Calculated properties

## In5S5Br in Pmn21
r²SCAN results
unit cell volume: 546.9 Å³
number of atoms in the cell: 22
volume per atom: 24.86 Å³